## Al2B24C (Pnn2)
r²SCAN results
states at the Fermi level per eV per atom of its element (Al 3p): 0.19
states at the Fermi level per eV per atom of its element (B 2p): 0.13
states at the Fermi level per eV per atom of its element (C 2p): 0.027

## NaPdTeO6 (P-31c)
r²SCAN results
states at the Fermi level per eV per atom of its element (Pd 4d): 0.97
states at the Fermi level per eV per atom of its element (Te 5s): 0.005
states at the Fermi level per eV per atom of its element (Te 5p): 0.025
states at the Fermi level per eV per atom of its element (O 2p): 0.57

## Ti6IrSe2 (P-62m)
r²SCAN results
states at the Fermi level per eV per atom of its element (Ti 3d): 0.70
states at the Fermi level per eV per atom of its element (Ir 5d): 0.26
states at the Fermi level per eV per atom of its element (Se 4p): 0.032

## YCoBC (P4/nmm)
r²SCAN results
states at the Fermi level per eV per atom of its element (Y 4d): 0.19
states at the Fermi level per eV per atom of its element (Co 3d): 1.47
states at the Fermi level per eV per atom of its element (B 2p): 0.14
states at the Fermi level per eV per atom of its element (C 2p): 0.21

## Ba2MgSbO6 (Fm-3m)
r²SCAN results
states at the Fermi level per eV per atom of its element (Ba 5d): 0.043
states at the Fermi level per eV per atom of its element (Sb 5s): 0.00
states at the Fermi level per eV per atom of its element (Sb 5p): 0.012
states at the Fermi level per eV per atom of its element (O 2p): 0.83

## Ca3Rh2Si4 (C2/m)
r²SCAN results
states at the Fermi level per eV per atom of its element (Ca 3d): 0.35
states at the Fermi level per eV per atom of its element (Rh 4d): 0.36
states at the Fermi level per eV per atom of its element (Si 3p): 0.35

## Ta2Nb6Mo (P-1)
r²SCAN results
states at the Fermi level per eV per atom of its element (Ta 5d): 1.09
states at the Fermi level per eV per atom of its element (Nb 4d): 1.05
states at the Fermi level per eV per atom of its element (Mo 4d): 0.71

## CaCoIr (Imma)
r²SCAN results
states at the Fermi level per eV per atom of its element (Ca 3d): 0.17
states at the Fermi level per eV per atom of its element (Co 3d): 0.54
states at the Fermi level per eV per atom of its element (Ir 5d): 0.73

## Sr2Co4GaSi3 (P4mm)
r²SCAN results
states at the Fermi level per eV per atom of its element (Sr 4d): 0.23
states at the Fermi level per eV per atom of its element (Co 3d): 0.48
states at the Fermi level per eV per atom of its element (Ga 4s): 0.037
states at the Fermi level per eV per atom of its element (Ga 4p): 0.26
states at the Fermi level per eV per atom of its element (Si 3p): 0.22

## SrPdGa (Pbcm)
r²SCAN results
states at the Fermi level per eV per atom of its element (Sr 4d): 0.36
states at the Fermi level per eV per atom of its element (Pd 4d): 0.13
states at the Fermi level per eV per atom of its element (Ga 4s): 0.060
states at the Fermi level per eV per atom of its element (Ga 4p): 0.39

## BaLa3Mn4O12 (Im-3m)
r2SCAN+U results
states at the Fermi level per eV per atom of its element (Ba 5d): 0.002
states at the Fermi level per eV per atom of its element (La 5d): 0.002
states at the Fermi level per eV per atom of its element (La 4f): 0.001
states at the Fermi level per eV per atom of its element (Mn 3d): 0.21
states at the Fermi level per eV per atom of its element (O 2p): 0.052

## Pt8Al21 (I41/a)
r²SCAN results
states at the Fermi level per eV per atom of its element (Pt 5d): 0.11
states at the Fermi level per eV per atom of its element (Al 3p): 0.16